{"compound": "triclinic Hf2ON2", "space_group": "P1, triclinic", "system": "point defect Zn_i", "method": "r2SCAN, against HSE06's band edges", "donor energy level below the bottom of the conduction band [eV]": 0.37, "depth of the deepest CTL from the closest band edge [eV]": 0.37}
{"compound": "tetragonal AgBe2GaTe4", "space_group": "I-4, tetragonal", "system": "point defect H_i", "method": "r2SCAN, against HSE06's band edges", "donor energy level below the bottom of the conduction band [eV]": 0.71, "EA − EV [eV]": 0.81, "depth of the deepest CTL from the closest band edge [eV]": 0.71, "formation energy of H_i⁺ at the VBM [eV]": 1.22}
{"compound": "monoclinic SiSeS", "space_group": "P21/c, monoclinic", "system": "point defect Li_i", "method": "r2SCAN+rVV10, against HSE06's band edges", "donor energy level below the bottom of the conduction band [eV]": 0.91, "depth of the deepest CTL from the closest band edge [eV]": 0.91}
{"compound": "chalcopyrite MgGeP2", "system": "point defect Cr_Ge", "method": "r2SCAN, against HSE06's band edges", "donor energy level below the bottom of the conduction band [eV]": 1.96, "EA − EV [eV]": 1.35, "depth of the deepest CTL from the closest band edge [eV]": 0.76, "defect-related photoluminescence (PL) peak energy [eV]": 1.12, "classical capture barrier [eV]": 1.38}
{"compound": "rhombohedral La3YSe6", "space_group": "R-3, rhombohedral", "system": "point defect Ca_La", "method": "r2SCAN, against HSE06's band edges", "donor energy level below the bottom of the conduction band [eV]": 2.79, "dopant acceptor level above the VBM [eV]": 0.44, "depth of the deepest CTL from the closest band edge [eV]": 0.44}
{"compound": "In6MoO12", "space_group": "R-3", "system": "Mg on In's site", "method": "r2SCAN, against HSE06's band edges", "donor energy level below the bottom of the conduction band [eV]": 2.30, "EA − EV [eV]": 1.38, "depth of the deepest CTL from the closest band edge [eV]": 1.38}
{"compound": "cubic ordered Cd0.25Zn0.75S", "space_group": "P-43m, cubic", "system": "point defect Al_i", "method": "r2SCAN, against HSE06's band edges", "donor energy level below the bottom of the conduction band [eV]": 0.41, "EA − EV [eV]": 2.71, "depth of the deepest CTL from the closest band edge [eV]": 1.05}
{"compound": "Bi24V2O41", "space_group": "P222", "system": "P on V's site", "method": "r2SCAN, against HSE06's band edges", "donor energy level below the bottom of the conduction band [eV]": 2.26, "depth of the deepest CTL from the closest band edge [eV]": 0.54}
{"compound": "rhombohedral Ba3Mo2O9", "space_group": "R-3c, rhombohedral", "system": "point defect Li_i", "method": "r2SCAN, against HSE06's band edges", "donor energy level below the bottom of the conduction band [eV]": 0.85, "depth of the deepest CTL from the closest band edge [eV]": 0.85}